Computed values

NbMnCo (space group Imma) / DFT (r2SCAN) / absorptive part of the interband relative permittivity at 0.5 eV: 87 / absorptive part of the interband relative permittivity at 0.75 eV: 51 / absorptive part of the interband relative permittivity at 1 eV: 39 / absorptive part of the interband relative permittivity at 1.25 eV: 44 / absorptive part of the interband relative permittivity at 1.5 eV: 41 / absorptive part of the interband relative permittivity at 2 eV: 31
Cu₄InP₁₀ (space group R3m) / DFT (r2SCAN) / absorptive part of the interband relative permittivity at 0.5 eV: 13 / absorptive part of the interband relative permittivity at 0.75 eV: 5.1 / absorptive part of the interband relative permittivity at 1 eV: 2.5 / absorptive part of the interband relative permittivity at 1.25 eV: 1.9 / absorptive part of the interband relative permittivity at 1.5 eV: 2.6 / absorptive part of the interband relative permittivity at 2 eV: 5.3
La₂Ga₃Ge₂ (space group C2/m) / DFT (r2SCAN) / absorptive part of the interband relative permittivity at 3 eV: 20 / absorptive part of the interband relative permittivity at 5 eV: 9.5
Sc₄GaAsTe₂ (space group P2/m) / DFT (r2SCAN) / absorptive part of the interband relative permittivity at 0.5 eV: 28 / absorptive part of the interband relative permittivity at 0.75 eV: 23 / absorptive part of the interband relative permittivity at 1 eV: 17 / absorptive part of the interband relative permittivity at 1.25 eV: 15 / absorptive part of the interband relative permittivity at 1.5 eV: 13 / absorptive part of the interband relative permittivity at 2 eV: 10
V₂MoCr₃ (space group Cmmm) / DFT (r2SCAN) / absorptive part of the interband relative permittivity at 3 eV: 31 / absorptive part of the interband relative permittivity at 5 eV: 12
LaNiZnGa2 (space group Imm2) / DFT (r2SCAN) / absorptive part of the interband relative permittivity at 3 eV: 12 / absorptive part of the interband relative permittivity at 5 eV: 8.3
YPt₄Ga₂Al (space group R3̄m) / DFT (r2SCAN) / absorptive part of the interband relative permittivity at 3 eV: 7.0 / absorptive part of the interband relative permittivity at 5 eV: 7.5
Ba2NiRh3Sn4 (space group P-4m2) / DFT (r2SCAN) / absorptive part of the interband relative permittivity at 0.5 eV: 69 / absorptive part of the interband relative permittivity at 0.75 eV: 45 / absorptive part of the interband relative permittivity at 1 eV: 31 / absorptive part of the interband relative permittivity at 1.25 eV: 22 / absorptive part of the interband relative permittivity at 1.5 eV: 15 / absorptive part of the interband relative permittivity at 2 eV: 12
BaLa₅P₆ (space group C2/m) / r²SCAN+rVV10 / absorptive part of the interband relative permittivity at 3 eV: 5.2 / absorptive part of the interband relative permittivity at 5 eV: 6.8
MgZr₄ (space group I4/m) / DFT (r2SCAN) / absorptive part of the interband relative permittivity at 0.5 eV: 81 / absorptive part of the interband relative permittivity at 0.75 eV: 66 / absorptive part of the interband relative permittivity at 1 eV: 56 / absorptive part of the interband relative permittivity at 1.25 eV: 39 / absorptive part of the interband relative permittivity at 1.5 eV: 31 / absorptive part of the interband relative permittivity at 2 eV: 21
BaPdAuGe₂ (space group P4/nmm) / DFT (r2SCAN) / absorptive part of the interband relative permittivity at 0.5 eV: 69 / absorptive part of the interband relative permittivity at 0.75 eV: 39 / absorptive part of the interband relative permittivity at 1 eV: 26 / absorptive part of the interband relative permittivity at 1.25 eV: 22 / absorptive part of the interband relative permittivity at 1.5 eV: 22 / absorptive part of the interband relative permittivity at 2 eV: 13
Y3Pd4As4 (space group Immm) / DFT (r2SCAN) / absorptive part of the interband relative permittivity at 3 eV: 14 / absorptive part of the interband relative permittivity at 5 eV: 7.7
Mg₅InSn₂ (space group Immm) / DFT (r2SCAN) / absorptive part of the interband relative permittivity at 3 eV: 12 / absorptive part of the interband relative permittivity at 5 eV: 2.0
La₂Ni₃AuGe₄ (space group P4̄m2) / DFT (r2SCAN) / absorptive part of the interband relative permittivity at 3 eV: 11 / absorptive part of the interband relative permittivity at 5 eV: 9.5
TiTaNi₆ (space group P6̄m2) / DFT (r2SCAN) / absorptive part of the interband relative permittivity at 3 eV: 24 / absorptive part of the interband relative permittivity at 5 eV: 9.5
Sr₄SbAs (space group P4/mmm) / r²SCAN+rVV10 / absorptive part of the interband relative permittivity at 3 eV: 6.4 / absorptive part of the interband relative permittivity at 5 eV: 5.3
La₃Ag₂Zn₇ (space group R3̄m) / DFT (r2SCAN) / absorptive part of the interband relative permittivity at 3 eV: 8.3 / absorptive part of the interband relative permittivity at 5 eV: 8.4
AgHg₂InSe₄ (space group I4̄2m) / r²SCAN+rVV10 / absorptive part of the interband relative permittivity at 3 eV: 5.9 / absorptive part of the interband relative permittivity at 5 eV: 8.6
Ba4IrAuI2 (space group P2/m) / r²SCAN+rVV10 / absorptive part of the interband relative permittivity at 0.5 eV: 2.5 / absorptive part of the interband relative permittivity at 0.75 eV: 3.6 / absorptive part of the interband relative permittivity at 1 eV: 4.3 / absorptive part of the interband relative permittivity at 1.25 eV: 4.2 / absorptive part of the interband relative permittivity at 1.5 eV: 3.2 / absorptive part of the interband relative permittivity at 2 eV: 3.7
IrPt2Ga8 (space group C2/m) / DFT (r2SCAN) / absorptive part of the interband relative permittivity at 0.5 eV: 66 / absorptive part of the interband relative permittivity at 0.75 eV: 51 / absorptive part of the interband relative permittivity at 1 eV: 40 / absorptive part of the interband relative permittivity at 1.25 eV: 31 / absorptive part of the interband relative permittivity at 1.5 eV: 23 / absorptive part of the interband relative permittivity at 2 eV: 19
NiGeSe (space group Pca2₁) / DFT (r2SCAN) / absorptive part of the interband relative permittivity at 0.5 eV: 4.1 / absorptive part of the interband relative permittivity at 0.75 eV: 8.0 / absorptive part of the interband relative permittivity at 1 eV: 24 / absorptive part of the interband relative permittivity at 1.25 eV: 21 / absorptive part of the interband relative permittivity at 1.5 eV: 24 / absorptive part of the interband relative permittivity at 2 eV: 34
Y₆Mg₂₃Ga (space group Fm3̄m) / DFT (r2SCAN) / absorptive part of the interband relative permittivity at 0.5 eV: 114 / absorptive part of the interband relative permittivity at 0.75 eV: 75 / absorptive part of the interband relative permittivity at 1 eV: 55 / absorptive part of the interband relative permittivity at 1.25 eV: 34 / absorptive part of the interband relative permittivity at 1.5 eV: 21 / absorptive part of the interband relative permittivity at 2 eV: 22
Zr4GaSnN2 (space group P-6m2) / DFT (r2SCAN) / absorptive part of the interband relative permittivity at 0.5 eV: 50 / absorptive part of the interband relative permittivity at 0.75 eV: 36 / absorptive part of the interband relative permittivity at 1 eV: 30 / absorptive part of the interband relative permittivity at 1.25 eV: 23 / absorptive part of the interband relative permittivity at 1.5 eV: 19 / absorptive part of the interband relative permittivity at 2 eV: 21
Ti₂Fe₂Rh₂InGa (space group P4̄m2) / DFT (r2SCAN) / absorptive part of the interband relative permittivity at 3 eV: 18 / absorptive part of the interband relative permittivity at 5 eV: 9.6